G0W0 from r²SCAN, with spin-orbit coupling where it matters, at 300 K gives In2AlN3 (space group Cmc2_1, #36) a valence-band density of states mass from G₀W₀ of 1.88 m_e.